{"compound": "Al2MoO6", "space_group": "P42/mnm", "method": "r2SCAN shifted to the HSE06 gap", "theoretical onset above band gap [eV]": 0.91, "onset of direct absorption at 10 per μm [eV]": 3.72, "direct absorption at 589 nm [per μm]": 0.00, "efficiency of an ideal solar cell 0.5 μm thick by direct absorption [%]": 3.2}
{"compound": "TlCdSeCl", "space_group": "P3m1", "method": "r2SCAN+rVV10 shifted to the HSE06 gap", "theoretical onset above band gap [eV]": 0.13, "onset of direct absorption at 10 per μm [eV]": 3.11, "direct absorption at 589 nm [per μm]": 0.00, "efficiency of an ideal solar cell 0.5 μm thick by direct absorption [%]": 12.2}
{"compound": "LiAc2MoO6", "space_group": "P2_1/c", "method": "r2SCAN+U shifted to the HSE06 gap", "theoretical onset above band gap [eV]": 0.25, "onset of direct absorption at 10 per μm [eV]": 1.95, "direct absorption at 589 nm [per μm]": 4.6, "efficiency of an ideal solar cell 0.5 μm thick by direct absorption [%]": 14.1}
{"compound": "TlCuCdS2", "space_group": "P2/c", "method": "r2SCAN+rVV10 shifted to the HSE06 gap", "theoretical onset above band gap [eV]": 0.60, "onset of direct absorption at 10 per μm [eV]": 2.93, "direct absorption at 589 nm [per μm]": 0.00, "efficiency of an ideal solar cell 0.5 μm thick by direct absorption [%]": 7.7}
{"compound": "RbK2TaTe4", "space_group": "I-42m", "method": "r2SCAN+rVV10 shifted to the HSE06 gap", "theoretical onset above band gap [eV]": 0.05, "onset of direct absorption at 10 per μm [eV]": 2.35, "direct absorption at 589 nm [per μm]": 5.9, "efficiency of an ideal solar cell 0.5 μm thick by direct absorption [%]": 24.3}
{"compound": "K2CaUS4", "space_group": "P2/m", "method": "r2SCAN+rVV10 shifted to the HSE06 gap", "theoretical onset above band gap [eV]": 0.41, "onset of direct absorption at 10 per μm [eV]": 3.25, "direct absorption at 589 nm [per μm]": 0.00, "efficiency of an ideal solar cell 0.5 μm thick by direct absorption [%]": 5.6}
{"compound": "melilite-type Eu2MgSi2O7", "method": "r2SCAN shifted to the HSE06 gap", "theoretical onset above band gap [eV]": 0.07, "onset of direct absorption at 10 per μm [eV]": 3.98, "direct absorption at 589 nm [per μm]": 0.00, "efficiency of an ideal solar cell 0.5 μm thick by direct absorption [%]": 14.0}
{"compound": "Magnéli phase Ti9O17", "method": "r2SCAN+U shifted to the HSE06 gap", "theoretical onset above band gap [eV]": 0.03, "onset of direct absorption at 10 per μm [eV]": 1.57, "direct absorption at 589 nm [per μm]": 8.8, "efficiency of an ideal solar cell 0.5 μm thick by direct absorption [%]": 31.0}
{"compound": "Ag7CoF12", "space_group": "P-1", "method": "r2SCAN+U shifted to the HSE06 gap", "theoretical onset above band gap [eV]": 0.01, "onset of direct absorption at 10 per μm [eV]": 1.00, "direct absorption at 589 nm [per μm]": 23, "efficiency of an ideal solar cell 0.5 μm thick by direct absorption [%]": 30.6}
{"compound": "AgGeTe3", "space_group": "Cc", "method": "r2SCAN+rVV10 shifted to the HSE06 gap", "theoretical onset above band gap [eV]": 0.23, "onset of direct absorption at 10 per μm [eV]": 1.55, "direct absorption at 589 nm [per μm]": 39, "efficiency of an ideal solar cell 0.5 μm thick by direct absorption [%]": 26.6}
{"compound": "Cu2HfTeSeS", "space_group": "C2/m", "method": "r2SCAN shifted to the HSE06 gap", "theoretical onset above band gap [eV]": 0.25, "onset of direct absorption at 10 per μm [eV]": 2.06, "direct absorption at 589 nm [per μm]": 13, "efficiency of an ideal solar cell 0.5 μm thick by direct absorption [%]": 24.2}
{"compound": "K4NpS5", "space_group": "I4/m", "method": "r2SCAN+rVV10 shifted to the HSE06 gap", "theoretical onset above band gap [eV]": 0.27, "onset of direct absorption at 10 per μm [eV]": 2.02, "efficiency of an ideal solar cell 0.5 μm thick by direct absorption [%]": 23.7}